Calculated properties

[DFT-PBEsol] Ru (Fmm2): cell volume = 161.6 Å³, number of atoms in the cell = 12